Computed values

Si2Sb2TeSe5 (P1) | HSE06+D3(BJ) | volume of the unit cell 256.8 Å³ | number of formula units Z 1